Calculated properties

formula & space group & method & result \\
\hline
BaBeUS$_{4}$ & P2$_{1}$/m & r2SCAN & unit cell volume (Z = 2) 321.6 Å³ \\
L11 NiCu & - & EAM (force field) & unit cell volume (hexagonal axes) 67.95 Å³; number of formula units Z 3; volume per atom 11.33 Å³ \\
BeCuP & F$\bar{4}$3m & HSE06 & unit cell volume 152.9 Å³; number of formula units Z 4 \\
CuZnHgBSe$_{4}$ & I$\bar{4}$ & PBEsol & unit cell volume (Z = 2) 327.6 Å³ \\
KVBr$_{3}$ & P6$_{3}$/mmc & r²SCAN+U & unit cell volume 300.1 Å³; number of formula units Z 2; volume per atom 30.01 Å³ \\
CuMgIn$_{4}$S$_{8}$ & R3m & r2SCAN & unit cell volume (hexagonal axes) 907.2 Å³; number of formula units Z 3 \\
ZrTi5Sn2 & Pmm2 & PET-OMAD-S (machine-learned potential) & unit cell volume 145.3 Å³; number of formula units Z 1; volume per atom 18.16 Å³ \\
GeHfO$_{4}$ & P6$_{3}$mc & r2SCAN & unit cell volume 301.3 Å³; number of formula units Z 2; volume per atom 25.11 Å³ \\
GeSnSSe & Cm & LDA & unit cell volume 358.3 Å³; number of atoms in the cell 16 \\
Cs$_{2}$NaSmCl$_{6}$ & Fm$\bar{3}$m & PBEsol & unit cell volume 1241 Å³; number of atoms in the cell 40; volume per atom 31.03 Å³ \\
InAuO$_{2}$ & P6$_{3}$/mmc & r²SCAN+rVV10 & unit cell volume (8 atoms) 116.5 Å³ \\
ThZr$_{2}$Se$_{3}$S$_{3}$ & P31m & r²SCAN+rVV10 & unit cell volume 233.1 Å³; number of formula units Z 1 \\
CeHfFe$_{2}$H$_{6}$ & R$\bar{3}$m & r2SCAN & unit cell volume (hexagonal axes, Z = 3) 282.3 Å³ \\
Sr$_{2}$InO(OH)$_{3}$ & P3m1 & r2SCAN & unit cell volume 165.0 Å³; number of atoms in the cell 10 \\
Ba2Sn2Bi & Immm & r²SCAN+rVV10 & unit cell volume (Z = 2) 366.8 Å³; volume per atom 36.68 Å³ \\
FeCr$_{2}$Se$_{4}$ & C2/m & r2SCAN & unit cell volume (Z = 2) 276.7 Å³ \\
TaRh & Cmcm & r2SCAN & unit cell volume (Z = 4) 128.1 Å³; volume per atom 16.02 Å³ \\
Ga$_{2}$Al$_{3}$BAs$_{6}$ & Cm & GFN1-xTB (tight binding) & unit cell volume (Z = 2) 501.1 Å³ \\
Ba2PtCu & Amm2 & r2SCAN & unit cell volume 245.9 Å³; number of atoms in the cell 8 \\
Cs$_{2}$ClBr & P4/mmm & MACE-MPA-0 (machine-learned potential) & unit cell volume 158.6 Å³; number of atoms in the cell 4 \\
K$_{4}$AgAuAs$_{2}$ & C2/m & PBEsol & unit cell volume 460.9 Å³; number of atoms in the cell 16 \\
Ta4Nb5V & P4/mmm & r2SCAN & unit cell volume 177.1 Å³; number of formula units Z 1 \\
Ti2Zn3Si & Pmc21 & r2SCAN & unit cell volume 173.8 Å³; number of atoms in the cell 12 \\
BaSrNi$_{4}$ & Immm & MACE-MPA-0 (machine-learned potential) & unit cell volume 259.6 Å³; number of formula units Z 2 \\
Ta$_{4}$Pt$_{5}$ & I4/mmm & r2SCAN & unit cell volume 293.5 Å³; number of atoms in the cell 18 \\
Sc6In2CN & Fm-3m & LDA & unit cell volume (Z = 4) 689.3 Å³ \\
ZrTe & I41md & r²SCAN+rVV10 & unit cell volume 192.4 Å³; number of formula units Z 4 \\
Na$_{3}$Sc$_{2}$AlSb$_{3}$H$_{3}$ & R3 & MS1 & unit cell volume (hexagonal axes, 36 atoms) 819.2 Å³ \\
half-Heusler TmAuSn & - & r2SCAN & unit cell volume (12 atoms) 290.0 Å³ \\
CsZnBi & P4/nmm & r²SCAN+rVV10 & unit cell volume 207.7 Å³; number of formula units Z 2; volume per atom 34.61 Å³ \\
RbZnScBr$_{6}$ & P312 & PET-OMAD-S (machine-learned potential) & unit cell volume 302.8 Å³; number of atoms in the cell 9 \\
GdCuOSe & P4/nmm & HSEsol & unit cell volume (Z = 2) 130.4 Å³ \\